In₃PAs₂ (space group Cm) by HSE06 → energy relative to the Pm ordering with 44% unlike pairs 1.943 meV atom⁻¹